Simulation summary

* Nb5Ge3 in I4/mcm, Ge 3d core level, reference: germanium, in space group 227: r2SCAN meta-GGA binding energy relative to the Fermi level 28.75 eV, core-level shift -0.61 eV, initial-state shift -0.38 eV, final-state contribution to the CLS -0.23 eV
* A15 V3Rh, V 2p, reference: vanadium, in space group 229: r2SCAN meta-GGA binding energy relative to the Fermi level 512.67 eV, core-level shift 0.57 eV, initial-state shift 0.52 eV, final-state contribution to the CLS 0.04 eV
* cubic Si7C in P-43m, C 1s, reference: graphite, in space group 194: r2SCAN meta-GGA binding energy relative to the Fermi level 283.78 eV, core-level shift -0.62 eV, initial-state shift 0.48 eV, final-state contribution to the CLS -1.10 eV
* hexagonal zirconium copper silicide (Zr3Cu4Si2) in P-62m, Cu 2p, reference: copper, in space group 225: r2SCAN meta-GGA binding energy relative to the Fermi level 933.17 eV, core-level shift 0.47 eV, initial-state shift 0.68 eV, final-state contribution to the CLS -0.21 eV
* D022 tantalum trialuminide in I4/mmm, Al 2p, reference: aluminium, in space group 225: r2SCAN meta-GGA binding energy relative to the Fermi level 72.51 eV, core-level shift -0.19 eV, initial-state shift -0.57 eV, final-state contribution to the CLS 0.38 eV
* orthorhombic yttrium molybdenum germanide (Y2Mo3Ge4) in Pnma, Y 3d, reference: yttrium, in space group 194: r2SCAN meta-GGA binding energy relative to the Fermi level 155.75 eV, core-level shift -0.05 eV, initial-state shift -0.44 eV, final-state contribution to the CLS 0.39 eV
* tetragonal lanthanum palladium silicide (LaPd2Si2) in I4/mmm, La 3d5/2: HSE06 hybrid DFT binding energy relative to the Fermi level 827.46 eV
* tetragonal pentaniobium trisilicide (Nb5Si3) in I4/mcm, Nb 3d5/2: HSE06 hybrid DFT binding energy relative to the Fermi level 202.12 eV
* D022 vanadium trialuminide, Al 2p, reference: aluminium, in space group 225: r2SCAN meta-GGA binding energy relative to the Fermi level 72.27 eV, core-level shift -0.43 eV, initial-state shift -0.78 eV, final-state contribution to the CLS 0.35 eV